Simulation summary

According to PET-OMAD-S (machine-learned potential), HfTiC2 [P4/mmm] has a lowest optical-branch frequency at the BZ center (negative for an imaginary mode) of 207.8 1/cm, an average linear CTE at 300 K of 7.078 10⁻⁶/K, a linear thermal expansion coefficient perpendicular to the c axis at 300 K of 7.002 10⁻⁶/K, a c-axis coefficient of thermal expansion (CTE) at 300 K of 7.229 10⁻⁶/K, a mode-averaged Grüneisen parameter at T = 300 K of 1.909 and a C_p(300 K) of 75.16 J/(mol K).

Experimentally, BeSO4 (I-4) has a heat capacity of 20.8 cal/(mol K) (273 to 373 K, mean over the range). According to GGA-PBEsol, alpha-beryllium sulfate (BeSO4) has a lowest optical-branch frequency at the BZ center (negative for an imaginary mode) of 170.2 1/cm, an average linear CTE at 300 K of 14.42 10⁻⁶/K, a linear thermal expansion coefficient perpendicular to the c axis at 300 K of 24.03 10⁻⁶/K, a c-axis coefficient of thermal expansion (CTE) at 300 K of -4.782 10⁻⁶/K, a mode-averaged Grüneisen parameter at T = 300 K of 0.631 and a C_p(300 K) of 86.52 J/(mol K).

At the PET-OMAD-S (machine-learned potential) level, B2 OsHf shows an average linear CTE at 300 K of 6.385 10⁻⁶/K, a mode-averaged Grüneisen parameter at T = 300 K of 1.752, a C_p(300 K) of 48.46 J/(mol K) and an entropy at 298.15 K of 72.32 J/(mol K).

At the GGA-PBEsol level, Cd2STe [P3m1] shows an entropy at 298.15 K of 170.64 J/(mol K).